DD-RSH-CAM predicts that O vacancy in As2O5 [P212121] (site 4a at 0.1 0.32 0.54) has a (1-/2-) double acceptor level above the valence band of 4.94 eV and a (1-/2-) double acceptor level below the conduction band of 0.97 eV.
DFT-r2SCAN gives BaCaZn$_{17}$ [R3m] an interband ε$_2$ averaged over 800–2500 nm of 59.
PET-OMat-S (machine-learned potential) predicts that ordered Mg$_{0.75}$Hg$_{0.25}$Te [P$\bar{4}$3m] (at 8 GPa) (remark: without LO-TO splitting) has a top zone-centre optical mode of 316 cm^-1.
r²SCAN+rVV10 with HSE06 band edges predicts that substitutional neodymium on the gallium site (NdGa) in GaPoBr [P2$_1$/c] has a number of unpaired electrons outside 4f shells in charge state +1 of 1 and a number of unpaired electrons outside 4f shells in charge state 0 of 0.00.
r²SCAN shifted to the HSE06 gap predicts that TlIn$_3$S$_5$ [C2/m] has a computed E$_{onset}$ − E$_g$ of 0.26 eV, a photon energy hν at the 10 per micron onset of direct absorption of 3.19 eV, an optical absorption coefficient for vertical transitions at a wavelength of 589 nm of 0.00 per μm and an ideal solar cell efficiency η (thickness L = 0.5 μm, direct absorption) of 6.9 %.
DFT-r2SCAN predicts that V$_8$GaC$_4$ [C2/m] has a 3d orbital population per V atom (occupied states) of 3.9, a vanadium 3d band centre (filled states only, Fermi level at zero) of -2.41 eV, a 4s orbital population per Ga atom (occupied states) of 1.2, a gallium 4s band centre (filled states only, Fermi level at zero) of -6.93 eV, a 4p orbital population per Ga atom (occupied states) of 2.6 and a gallium 4p band centre (filled states only, Fermi level at zero) of -2.92 eV.
DFT (LDA) gives ZnGePAs [R3m] (at 2 GPa) a near-Fermi-level density of states (DOS, window half-width ≈ 0.2 eV) of 0.075 states/eV per atom.
DFT-HSE06 predicts that TlYI4 [C2/m] has a computed E$_g$ (direct) of 2.72 eV, a computed band-gap energy (incl. SOC) of 2.31 eV and a computed minimum direct band gap with spin-orbit coupling of 2.53 eV.
DFT-r2SCAN gives RhPt2Zn [I-4m2] a near-Fermi-level density of states (DOS, window half-width ≈ 0.2 eV) of 1.202 states/eV per atom, an average electron speed at the Fermi level of 2.197 10⁵ m/s, an unscreened plasma energy averaged over polarisation directions of 3.884 eV, a bare in-plane plasma frequency ω$_p$,ab of 4.161 eV, an unscreened plasma frequency along c of 3.259 eV and a ρ$_{0λ}$ averaged over transport directions of 9.391 10⁻¹⁶ Ω m².
DFT-r2SCAN predicts that Li$_{13}$Si$_4$ [Pbam] (remark: metallic, and in good metals electrons carry most of the heat) has a K/μ of 1.15, a speed of sound (longitudinal) of 7.48 km s⁻¹, a shear wave velocity of 4.75 km s⁻¹, a mean sound speed of 5.22 km s⁻¹, a Debye characteristic temperature of 622 K and a glass limit of κ$_{lat}$ of 1.5 W/m·K.
DFT-r2SCAN predicts that FeV$_2$Se$_4$ [C2/m] has an atomic volume of 19.3 Å³/atom.
DFT-r2SCAN predicts that ScPd$_9$Au$_2$ [P4/mmm] has a d$_{NN}$(Pd–Pd) of 2.79 angstrom, a distance between the nearest scandium and palladium atoms of 2.79 angstrom and a distance between the nearest palladium and gold atoms of 2.80 angstrom.
DFT-r2SCAN gives CaZnGe2O6 [C2/c] a F$_{vib}$(50 K) of 71 meV atom⁻¹, a F$_{vib}$(100 K) of 69 meV atom⁻¹, a F$_{vib}$(200 K) of 60 meV atom⁻¹, a F$_{vib}$(298 K) of 43 meV atom⁻¹, a F$_{vib}$(600 K) of -43 meV atom⁻¹ and a F$_{vib}$(1000 K) of -211 meV atom⁻¹.
r²SCAN+rVV10 predicts that SnSe on MoS2 has an interface binding energy of 20.9 meV/Å^2, a vdW gap width of 3.28 angstrom and an interfacial dipole of -0.179 eV.
DFT-r2SCAN predicts that TiSn$_2$ [I4/mcm] has a Bader partial charge averaged over Ti sites of 1.01 e and a Bader partial charge averaged over Sn sites of -0.50 e.
DFT-r2SCAN predicts that Na$_3$NpTi$_2$S$_6$ [C2/m] has a total DOS at the Fermi energy calculated with SOC of 0.45 per eV per atom.